We ran DFT-r2SCAN on MgNi2Ga2 in No. 164 and found that its interband ε2 (3 eV) is 16 and its interband ε2 (5 eV) is 10.
We ran DFT-r2SCAN on Ta2Nb5W in No. 139 and found that its interband ε2 (3 eV) is 20 and its interband ε2 (5 eV) is 24.
We ran DFT-r2SCAN on Ca3Au4Zn2 in C2/m and found that its interband ε2 (0.5 eV) is 78, its interband ε2 (0.75 eV) is 40, its interband ε2 (1 eV) is 21, its interband ε2 (1.25 eV) is 15, its interband ε2 (1.5 eV) is 15 and its interband ε2 (2 eV) is 13.
We ran DFT-r2SCAN on CaPd3Pt2 in No. 191 and found that its interband ε2 (0.5 eV) is 70, its interband ε2 (0.75 eV) is 47, its interband ε2 (1 eV) is 41, its interband ε2 (1.25 eV) is 36, its interband ε2 (1.5 eV) is 25 and its interband ε2 (2 eV) is 19.
When BaMg2Ag2 in I4/mmm is calculated with DFT-r2SCAN, the interband ε2 (0.5 eV) is 72, the interband ε2 (0.75 eV) is 61, the interband ε2 (1 eV) is 47, the interband ε2 (1.25 eV) is 26, the interband ε2 (1.5 eV) is 15 and the interband ε2 (2 eV) is 9.7.
When hcp Rh in P63/mmc is calculated with DFT-r2SCAN, the interband ε2 (3 eV) is 17 and the interband ε2 (5 eV) is 4.7.
We ran DFT-r2SCAN on HfZn11Al in No. 12 and found that its interband ε2 (0.5 eV) is 54, its interband ε2 (0.75 eV) is 31, its interband ε2 (1 eV) is 29, its interband ε2 (1.25 eV) is 36, its interband ε2 (1.5 eV) is 37 and its interband ε2 (2 eV) is 39.
We ran DFT-r2SCAN on RhPtIn2 in No. 123 and found that its interband ε2 (0.5 eV) is 25, its interband ε2 (0.75 eV) is 15, its interband ε2 (1 eV) is 11, its interband ε2 (1.25 eV) is 10, its interband ε2 (1.5 eV) is 9.5 and its interband ε2 (2 eV) is 11.
When YRhAl3 in No. 62 is calculated with DFT-r2SCAN, the interband ε2 (0.5 eV) is 64, the interband ε2 (0.75 eV) is 54, the interband ε2 (1 eV) is 39, the interband ε2 (1.25 eV) is 25, the interband ε2 (1.5 eV) is 19 and the interband ε2 (2 eV) is 12.
We ran DFT-r2SCAN on Hf4AuPN2 in No. 187 and found that its interband ε2 (0.5 eV) is 47, its interband ε2 (0.75 eV) is 39, its interband ε2 (1 eV) is 39, its interband ε2 (1.25 eV) is 31, its interband ε2 (1.5 eV) is 30 and its interband ε2 (2 eV) is 20.
We ran r²SCAN+rVV10 on MnH2Se2 in No. 12 and found that its interband ε2 (0.5 eV) is 0.01, its interband ε2 (0.75 eV) is 4.4, its interband ε2 (1 eV) is 8.8, its interband ε2 (1.25 eV) is 13, its interband ε2 (1.5 eV) is 16 and its interband ε2 (2 eV) is 7.8.
When V3Mo3Ru in P21/m is calculated with DFT-r2SCAN, the interband ε2 (0.5 eV) is 94, the interband ε2 (0.75 eV) is 52, the interband ε2 (1 eV) is 48, the interband ε2 (1.25 eV) is 46, the interband ε2 (1.5 eV) is 41 and the interband ε2 (2 eV) is 33.
We ran DFT-r2SCAN on CaNbAl11 in No. 12 and found that its interband ε2 (3 eV) is 20 and its interband ε2 (5 eV) is 6.0.
We ran DFT-r2SCAN on EuC2 in I4/mmm and found that its interband ε2 (0.5 eV) is 24, its interband ε2 (0.75 eV) is 30, its interband ε2 (1 eV) is 14, its interband ε2 (1.25 eV) is 7.6, its interband ε2 (1.5 eV) is 4.9 and its interband ε2 (2 eV) is 2.5.
When CaCo2Ga2B in No. 123 is calculated with DFT-r2SCAN, the interband ε2 (3 eV) is 14 and the interband ε2 (5 eV) is 9.7.
We ran DFT-r2SCAN on Pt3Ga in No. 140 and found that its interband ε2 (3 eV) is 15 and its interband ε2 (5 eV) is 7.5.
When La3Ge5 in Cmcm is calculated with DFT-r2SCAN, the interband ε2 (0.5 eV) is 53, the interband ε2 (0.75 eV) is 36, the interband ε2 (1 eV) is 29, the interband ε2 (1.25 eV) is 24, the interband ε2 (1.5 eV) is 22 and the interband ε2 (2 eV) is 17.
When YMg2Ag2 in No. 139 is calculated with DFT-r2SCAN, the interband ε2 (0.5 eV) is 56, the interband ε2 (0.75 eV) is 28, the interband ε2 (1 eV) is 24, the interband ε2 (1.25 eV) is 13, the interband ε2 (1.5 eV) is 8.0 and the interband ε2 (2 eV) is 11.
We ran DFT-r2SCAN on Ti5Sn2As2 in No. 64 and found that its interband ε2 (0.5 eV) is 81, its interband ε2 (0.75 eV) is 55, its interband ε2 (1 eV) is 39, its interband ε2 (1.25 eV) is 26, its interband ε2 (1.5 eV) is 21 and its interband ε2 (2 eV) is 15.
When CaPtZn2Ge in No. 44 is calculated with DFT-r2SCAN, the interband ε2 (0.5 eV) is 60, the interband ε2 (0.75 eV) is 47, the interband ε2 (1 eV) is 23, the interband ε2 (1.25 eV) is 20, the interband ε2 (1.5 eV) is 13 and the interband ε2 (2 eV) is 11.
We ran DFT-r2SCAN on Mg2IrAg in No. 123 and found that its interband ε2 (0.5 eV) is 31, its interband ε2 (0.75 eV) is 20, its interband ε2 (1 eV) is 17, its interband ε2 (1.25 eV) is 19, its interband ε2 (1.5 eV) is 19 and its interband ε2 (2 eV) is 12.
We ran DFT-r2SCAN on Sr2Pd3AgAl4 in No. 115 and found that its interband ε2 (0.5 eV) is 108, its interband ε2 (0.75 eV) is 56, its interband ε2 (1 eV) is 34, its interband ε2 (1.25 eV) is 25, its interband ε2 (1.5 eV) is 17 and its interband ε2 (2 eV) is 12.
When YSc2Cu9 in No. 166 is calculated with DFT-r2SCAN, the interband ε2 (0.5 eV) is 121, the interband ε2 (0.75 eV) is 58, the interband ε2 (1 eV) is 36, the interband ε2 (1.25 eV) is 25, the interband ε2 (1.5 eV) is 19 and the interband ε2 (2 eV) is 11.
We ran DFT-r2SCAN on Ca2MgZn16 in No. 160 and found that its interband ε2 (0.5 eV) is 159, its interband ε2 (0.75 eV) is 73, its interband ε2 (1 eV) is 37, its interband ε2 (1.25 eV) is 27, its interband ε2 (1.5 eV) is 31 and its interband ε2 (2 eV) is 30.
When Sc4Co3Pt in No. 166 is calculated with DFT-r2SCAN, the interband ε2 (0.5 eV) is 6.5, the interband ε2 (0.75 eV) is 6.2, the interband ε2 (1 eV) is 12, the interband ε2 (1.25 eV) is 17, the interband ε2 (1.5 eV) is 17 and the interband ε2 (2 eV) is 20.
When Ca2Ir2In3Ge in No. 8 is calculated with DFT-r2SCAN, the interband ε2 (0.5 eV) is 54, the interband ε2 (0.75 eV) is 34, the interband ε2 (1 eV) is 27, the interband ε2 (1.25 eV) is 22, the interband ε2 (1.5 eV) is 21 and the interband ε2 (2 eV) is 13.
We ran DFT-r2SCAN on PdPtGe2 in No. 11 and found that its interband ε2 (3 eV) is 15 and its interband ε2 (5 eV) is 10.
We ran DFT-r2SCAN on La2RhPtIn4 in Amm2 and found that its interband ε2 (3 eV) is 14 and its interband ε2 (5 eV) is 7.8.
We ran DFT-r2SCAN on MgNiP in No. 189 and found that its interband ε2 (3 eV) is 9.5 and its interband ε2 (5 eV) is 8.1.
When Pd6SnB2 in C2/m is calculated with DFT-r2SCAN, the interband ε2 (0.5 eV) is 46, the interband ε2 (0.75 eV) is 23, the interband ε2 (1 eV) is 19, the interband ε2 (1.25 eV) is 16, the interband ε2 (1.5 eV) is 14 and the interband ε2 (2 eV) is 13.
We ran DFT-r2SCAN on Pd3Au3Al2 in No. 189 and found that its interband ε2 (3 eV) is 10 and its interband ε2 (5 eV) is 5.7.
We ran DFT-r2SCAN on BaAg2SnGe in No. 107 and found that its interband ε2 (0.5 eV) is 19, its interband ε2 (0.75 eV) is 12, its interband ε2 (1 eV) is 11, its interband ε2 (1.25 eV) is 8.8, its interband ε2 (1.5 eV) is 7.8 and its interband ε2 (2 eV) is 12.